Simulation summary

[r2SCAN] intermetallic Zr2Ni2Sn(100) surface (P4/mbm), top layer Zr, then Ni: outer atoms move out from slab middle (Zr) = -0.21 Å
[r2SCAN] scandium indium oxide ScInO3 (Pnma), (121) face, top layer O, then 3 O: outer atoms move out from slab middle (O) = -0.11 Å
[r2SCAN] cubic barium fluoride(111) surface, top layer F, then Ba: outer atoms move out from slab middle (F) = -0.11 Å
[r2SCAN] magnesium gallium vanadium oxide MgGa2V3O8 (C2/m), (001) face, top layer half a plane of Mg, then Ga: outer atoms move out from slab middle (Mg) = -0.10 Å
[r2SCAN+rVV10] C4H6CdClN3O3S(10-1) surface (P-1), top layer O (out of OH), then H (out of HS), S (out of HS), CO2H, H (out of OH) and C: outer atoms move out from slab middle (O) = 0.03 Å
[r2SCAN] Y3Pd (Pnma), (100) surface, ending in 2 Y over Pd: outer atoms move out from slab middle (Y) = -0.26 Å
[r2SCAN] beta-Fe2O5P(110) surface (I41/amd), top layer half a plane of Fe2O4, then OP, Fe2O4 and OP, pattern: 1 of 2 that end so: outer atoms move out from slab middle (Fe) = -0.66 Å
[r2SCAN] Ba2V2O7 (P-1), (010) surface, ending in O over VO: outer atoms move out from slab middle (O) = 0.58 Å
[r2SCAN] copper chromium hafnium sulfide CuCrHfS4 (Imma), (011) face, top layer half a plane of Cr, then Cu: outer atoms move out from slab middle (Cr) = -0.46 Å
[r2SCAN] Ga3O7P(11-20) surface (R3m), top layer GaO, then O: outer atoms move out from slab middle (O) = 0.13 Å, outer atoms move out from slab middle (Ga) = -0.39 Å
[r2SCAN+U] rhombohedral iron(III) fluoride(01-12) surface, top layer half a plane of F, then F and Fe: outer atoms move out from slab middle (F) = 0.01 Å
[r2SCAN] NaYbS2 (R-3m), (10-11) surface, ending in half a plane of Na over S: outer atoms move out from slab middle (Na) = -0.24 Å
[r2SCAN+rVV10] lanthanum telluride La2Te (I4/mmm), (101) face, top layer half a plane of La, then La and Te: outer atoms move out from slab middle (La) = -0.13 Å
[r2SCAN+U] FeBF5(100) surface (C2/c), top layer F, then F and FeBF: outer atoms move out from slab middle (F) = 0.06 Å
[r2SCAN] magnesium zinc oxide Mg3ZnO4 (Cmmm), (241) face, top layer Mg3ZnO4, then Mg3ZnO4: outer atoms move out from slab middle (O) = -0.05 Å, outer atoms move out from slab middle (Mg) = -0.14 Å, outer atoms move out from slab middle (Zn) = -0.12 Å
[r2SCAN] K3H5P4O14 (C2/c), (100) surface, ending in half a plane of H over O: outer atoms move out from slab middle (H) = -0.67 Å
[r2SCAN] TiW (P21/m), (011) surface, ending in Ti over W: outer atoms move out from slab middle (Ti) = -0.13 Å
[r2SCAN+rVV10] La6SiSe2S3(001) surface (C2/m), top layer half a plane of S, then La and Se: outer atoms move out from slab middle (S) = -0.11 Å
[r2SCAN] copper hafnium telluride Cu2HfTe3 (C2/m), (100) face, top layer Cu, then Te: outer atoms move out from slab middle (Cu) = -0.39 Å
[r2SCAN] UCuGa (P63/mmc), (10-10) surface, ending in CuGa over 2 U: outer atoms move out from slab middle (Cu) = -0.15 Å, outer atoms move out from slab middle (Ga) = -0.01 Å
[r2SCAN] alpha-Sn3Co(110) surface, top layer half a plane of Sn, then half a plane of Sn and Sn: outer atoms move out from slab middle (Sn) = -0.29 Å
[r2SCAN] hcp Ag (P63/mmc), (10-11) surface, ending in Ag over Ag: outer atoms move out from slab middle (Ag) = -0.07 Å
[r2SCAN+rVV10] barium yttrium gallium telluride Ba2YGaTe5 (Cmc21), (100) face, top layer Ba2YGaTe5, then Ba2YGaTe5: outer atoms move out from slab middle (Ba) = -0.13 Å, outer atoms move out from slab middle (Y) = -0.47 Å, outer atoms move out from slab middle (Ga) = -0.58 Å
[r2SCAN] intermetallic ErPdTl(10-10) surface (P-62m), top layer half a plane of ErPdTl, then Tl: outer atoms move out from slab middle (Pd) = -0.28 Å, outer atoms move out from slab middle (Tl) = 0.27 Å, outer atoms move out from slab middle (Er) = -0.46 Å